1. triclinic BaGeB2S6 (P1, triclinic): r2SCAN meta-GGA effective mass of holes in a direction inclined at 20° to [111] 1.2 m₀, effective mass of holes in a direction inclined at 17° to [1−11] 3.6 m₀, effective mass of holes in a direction inclined at 21° to [10−1] 6.2 m₀
2. Cu2ZrSn2S5 (C2/m): r2SCAN meta-GGA hole eff. mass (9° from bc-plane normal) 0.16 m₀, effective mass of holes in the b direction 0.25 m₀, hole eff. mass (9° from c) 0.81 m₀
3. monoclinic Sc2YNa3S6 (C2/m, monoclinic): r2SCAN meta-GGA a-axis hole mass mh,a 0.58 m₀, effective mass of holes in the b direction 0.58 m₀, effective hole mass along the ab-plane normal 5.2 m₀
4. Tl2NbBr2Cl4 (C2/m): r2SCAN+rVV10 effective mass of holes in the b direction 2.6 m₀, a-axis hole mass mh,a 2.8 m₀
5. KPb2IO6 (P21/c): r2SCAN meta-GGA effective mass of holes in the b direction 5.0 m₀, effective mass of holes in a direction inclined at 13° to [10−1] 5.0 m₀, effective mass of holes in a direction inclined at 24° to [101] 5.4 m₀
6. TlSnVI6 (P312): r2SCAN+U+rVV10 hole effective mass in the ab plane 3.7 m₀, hole effective mass along the c axis 19 m₀
7. rhombohedral CoCuLa2O6 (R-3, rhombohedral): r2SCAN+U hole effective mass in the ab plane 0.65 m₀, hole effective mass along the c axis 0.71 m₀
8. BaAcO2Br (I4mm): r2SCAN+rVV10 hole effective mass in the ab plane 1.6 m₀